At the PBEsol+D3 level, Na2CaZnF6 in Fm-3m shows a formation energy of -2.91 eV/atom.

According to r²SCAN+U+rVV10, CsCo2SbBr8 in R-3 has a formation energy of -0.87 eV/atom.

At the r²SCAN+rVV10 level, GePb3C3Sn in Pmm2 shows a formation energy of 1.09 eV/atom.

According to r²SCAN+rVV10, Co2AlPb2 in P-3m1 has a formation energy of 0.24 eV/atom.

At the AM05 level, cubic Ti3Sb shows a formation energy of -0.45 eV/atom.

At the r2SCAN level, Sc4SnGeO4 in Cmmm shows a formation energy of -2.64 eV/atom.

According to r2SCAN, Nb4WSi3 in I4/mcm has a formation energy of -0.64 eV/atom.

At the r2SCAN level, Ti2Al4C5 in R-3m shows a formation energy of -0.42 eV/atom.